{"formula": "CeCuAs2", "sg": "P4/nmm", "xc": "DFT-r2SCAN", "energy above hull [meV/atom]": 0.0, "cohesive energy [eV/atom]": 4.36, "density [g/cm³]": 7.37}
{"formula": "HfVSi", "sg": "P4/nmm", "xc": "Eliashberg theory (on r2SCAN's linear response, with PBEsol's spin-orbit correction)", "Sommerfeld coefficient γ in r2SCAN, with any correction for spin-orbit coupling [mJ/(mol K²)]": 3.06, "superconducting temperature by anisotropic Eliashberg theory in r2SCAN, with any correction for spin-orbit coupling [K]": 0.0, "electron-phonon coupling λ": 0.18, "superconducting temperature by isotropic Eliashberg theory [K]": 0.0, "product of λ and the phonons' mean square energy in r2SCAN, with any correction for spin-orbit coupling [meV²]": 167, "logarithmic mean energy of the phonons that couple in r2SCAN, with any correction for spin-orbit coupling [meV]": 25.1}
{"formula": "MnCr2Se4", "sg": "P-1", "xc": "DFT (LDA)", "largest spin moment on one atom [μB]": 4.172}
{"formula": "K2TlAs", "sg": "P21/m", "xc": "r2SCAN+rVV10", "elastic constant (C46) [GPa]": 3.9}
{"formula": "Zr7Ir2Te2", "sg": "Imm2", "xc": "DFT-r2SCAN", "unscreened plasma energy of free electrons [eV]": 2.95, "least unscreened plasma energy over polarisations [eV]": 1.77, "lowest plasmon [eV]": 17.14, "sunlight absorbed by an opaque piece [%]": 46, "daylight through a 10 nm film [%]": 25, "width of hyperbolic range [eV]": 0.00}
{"formula": "TiRuNi3Co3", "sg": "Amm2", "case": "on the lattice of TiRuNi3Al3", "xc": "OFR2", "density of states within about 0.2 eV of the Fermi level [states/eV per atom]": 1.250, "spin polarisation near the Fermi level [%]": -67.11, "largest spin moment on one atom [μB]": 1.808}
{"formula": "Sr4Zn6F19", "sg": "I23", "xc": "DFT-r2SCAN", "plasma frequency [eV]": 2.02, "rms Fermi velocity [×10⁵ m/s]": 5.55, "resistivity times mean free path [×10⁻¹⁶ Ω m²]": 66.5}
{"formula": "GeP2Se6", "sg": "R3", "xc": "r2SCAN+rVV10 and r2SCAN", "elastic constant (C11) [GPa]": 78.5, "elastic constant (C12) [GPa]": 20.2, "elastic constant (C13) [GPa]": 2.0, "elastic constant (C33) [GPa]": 32.7, "elastic constant (C44) [GPa]": 6.7, "elastic constant (C14) [GPa]": -0.7}
{"formula": "Li5Mn6O12", "sg": "P1", "xc": "r2SCAN+U", "energy above hull [meV/atom]": 38, "density [g/cm³]": 4.20}
{"formula": "Fe6OF11", "sg": "Cm", "xc": "r2SCAN+U and HSE06", "remark": "signs depend on the cell's orientation", "piezoelectric stress coefficient (e11) [C/m²]": -0.19, "piezoelectric stress coefficient (e12) [C/m²]": 0.03, "piezoelectric stress coefficient (e13) [C/m²]": 0.00, "piezoelectric stress coefficient (e15) [C/m²]": -0.06, "piezoelectric stress coefficient (e24) [C/m²]": -0.02, "piezoelectric stress coefficient (e26) [C/m²]": -0.01}
{"formula": "Ca2Cu3In", "sg": "Fmmm", "xc": "DFT-r2SCAN", "states at the Fermi level [per eV per atom]": 0.58}
{"formula": "tetragonal YB4(100) grown on hexagonal Sc2O2S(0001)", "xc": "r2SCAN+rVV10", "remark": "this method failed a lab check: work of separation", "work of separation [J/m²]": 0.96}
{"formula": "Co4Ga", "sg": "R-3m", "xc": "DFT-r2SCAN", "bulk modulus [GPa]": 183}
{"formula": "InV(PO4)2", "sg": "C2/m", "case": "at 300 K", "xc": "r2SCAN+U", "lattice thermal conductivity [W/(m K)]": 11, "isotopically pure lattice thermal conductivity [W/(m K)]": 11, "lattice thermal conductivity in 100 nm grains [W/(m K)]": 6.6, "lattice thermal diffusivity [mm²/s]": 4.5, "isochoric heat capacity [MJ/(m³ K)]": 2.35, "heat capacity weighted anharmonic linewidth percent of frequency": 1.3}
{"formula": "CaCuZn", "sg": "Pmma", "xc": "DFT-r2SCAN", "absorption of a small sphere in water (400 to 700 nm) [μm²/μm³]": 27, "absorption of a small sphere in water (700 to 1350 nm) [μm²/μm³]": 5.8}
{"formula": "La2O2S", "sg": "Pnnm", "xc": "DFT-PBEsol", "static dielectric constant": 32.9}
{"formula": "Bi2AlTe2BrCl4", "sg": "C2/c", "xc": "r2SCAN+rVV10", "shear modulus [GPa]": 11.9, "Young's modulus [GPa]": 30.2, "Poisson ratio": 0.27, "density [g/cm³]": 5.13, "hydrostatic bulk modulus [GPa]": 21.8, "universal anisotropy index": 1.4}
{"formula": "amorphous La2Hf2O7", "case": "sulfur-on-oxygen substitution", "xc": "DFT-HSE06", "remark": "this method missed its lab check; a learned potential made the glass", "standard deviation over sites of the vertical level above valence band (charge +1 to 0) [eV]": 0.40, "standard deviation over sites of the vertical level above valence band (charge 0 to +1) [eV]": 0.33, "standard deviation over sites of the vertical level above valence band (charge -1 to 0) [eV]": 0.33}
{"formula": "Ta3Nb4Sn", "sg": "P4/mmm", "xc": "DFT-r2SCAN", "states at the Fermi level [per eV per atom]": 0.93}
{"formula": "PrNiSb", "sg": "P63/mmc", "xc": "DFT-r2SCAN", "shear modulus [GPa]": 40, "Young's modulus [GPa]": 104}
{"formula": "Ca2Pt2Ge3", "sg": "Cmcm", "xc": "DFT-r2SCAN", "volume [Å³ per atom]": 19.5}
{"formula": "EuGe2-type barium silicide", "case": "at 0.5 GPa", "xc": "PBEsol+SOC", "density of states within about 0.2 eV of the Fermi level [states/eV per atom]": 0.334, "mean Fermi velocity [10⁵ m/s]": 5.543}
{"formula": "HfCoIr", "sg": "Imma", "xc": "r2SCAN + spin-orbit coupling", "spin magnetisation [T]": 0.46}
{"formula": "Pd6AuIn2", "sg": "C2/m", "xc": "DFT-r2SCAN", "interband ε2 (0.5 eV)": 58, "interband ε2 (0.75 eV)": 28, "interband ε2 (1 eV)": 23, "interband ε2 (1.25 eV)": 20, "interband ε2 (1.5 eV)": 19, "interband ε2 (2 eV)": 13}
{"formula": "delafossite CuGaO2", "sg": "R-3m", "case": "Si on Ga's site, in the growth that favours it most", "xc": "r2SCAN with HSE06 band edges", "remark": "further charges may be stable", "formation energy with Fermi level in mid gap [eV]": 1.50}
{"formula": "CoPd4Ni2Cu", "sg": "P4mm", "xc": "DFT-HSE06", "remark": "doubtful: the cell isn't fully relaxed", "density of states within about 0.2 eV of the Fermi level [states/eV per atom]": 0.444, "spin polarisation near the Fermi level [%]": -57.71, "largest spin moment on one atom [μB]": 2.298}
{"formula": "Li3AmO4", "sg": "I4/mmm", "xc": "DFT-r2SCAN", "calculated least direct gap [eV]": 1.28, "calculated band gap with spin-orbit coupling [eV]": 1.09}
{"formula": "C8H7Br3N2O3", "sg": "P-1", "xc": "r2SCAN+rVV10", "mean electron effective mass [electron masses]": 4.20}
{"formula": "PbSnSSe", "sg": "R3m", "case": "+0.8% biaxial strain in the (0001) plane", "xc": "PBE0-1/3", "calculated band gap [eV]": 1.02}
{"formula": "BiSnO2F", "sg": "P21/m", "xc": "DFT-HSE06", "calculated band gap [eV]": 2.61}
{"formula": "MgCd4SSe4", "sg": "R3m", "xc": "DFT-PBEsol", "mean electron effective mass [electron masses]": 0.09}
{"formula": "FrMgP", "sg": "P4/nmm", "xc": "r2SCAN+rVV10", "hole mass (in the ab plane) [m_e]": 0.76}